When amorphous SiB:H (37 at.% Si, 35 at.% B and 28 at.% H, ρ = 2.081 g/cm³) is calculated with r2SCAN+rVV10 (remark: a learned potential made the glass), the P is 3.2 GPa.

When amorphous C:H (59 at.% C and 41 at.% H, ρ = 1.718 g/cm³) is calculated with r2SCAN+rVV10 (remark: a learned potential made the glass), the P is 3.3 GPa.